Calculated properties

La3Rh2Sn7 [Cmmm]
functional: DFT (r2SCAN)
computed band gap: 0.00 eV

MgCr2HfS6 [R3]
functional: r2SCAN+SOC
spin magnetisation: 0.37 T

HfZrSi2 [Amm2], Ge substituting for Si (next to 4 Hf, 2 Si and 3 Zr), 1 in 12
functional: optB88-vdW
remark: doubtful: it includes the strain energy of another functional's geometry
substitution energy: 0.47 eV

Rb4CaBr6 [R-3c], hole-type charge carriers
functional: HSE06+SOC
remark: The holes are so heavy that they may hop rather than move in bands, which the calculation assumes
peak τ-scaled power factor σS²/τ at 600 K: 3.1 ×10¹⁰ W/(m K² s)

La2AgGa [P4/mmm]
functional: DFT (r2SCAN)
fractional change in magnetic moment per fractional change in volume: -0.50
inverse volume compressibility: 54.0 GPa

BaSrLaBiO6 [P-1]
functional: DFT (r2SCAN)
number of 5p electrons per barium atom in filled states: 5.9
occupied Ba 5p band center relative to the valence band maximum: -10.35 eV
number of 5d electrons per lanthanum atom in filled states: 1.3
occupied La 5d band center relative to the valence band maximum: -1.91 eV
number of 4f electrons per lanthanum atom in filled states: 0.3
occupied La 4f band center relative to the valence band maximum: -0.93 eV

Li2YAtO6 [R-3]
functional: r2SCAN+SOC
valence-band spin-splitting energy: 0.00 meV
spin-splitting coefficient αVB: 0.00 eV Å
conduction-band spin splitting: 0.00 meV
spin-splitting parameter α of the conduction band: 0.00 eV Å

Ba4SrPu3O12 [C2/m]
functional: r2SCAN+U
E_above_hull: 3 meV/atom
density: 7.62 g/cc